First-principles data

Crystal  Space group  Theory  Unit cell volume [Å³]  Number of formula units Z  Volume per atom [Å³]
L12 PdCu3  Pm-3m  AM05  48.76  1  12.19